At the PET-OMat-S (machine-learned potential) level, Au3GaTe2Se2 [Fmm2] (1 + 1 superlattice) shows a bulk modulus of 57 GPa.
In experiments on CdTiO3 (perovskite, Pnma), the bulk modulus is 212 GPa (adiabatic aggregate value). At the r2SCAN+rVV10 level, ilmenite CdTiO₃ [R3̄] shows a bulk modulus of 176 GPa.
According to r2SCAN, Nb2Si [I4/mcm] has a bulk modulus of 200 GPa.
At the PBEsol level, tetragonal Ti₄PtLi [P4/mmm] shows a bulk modulus of 75 GPa.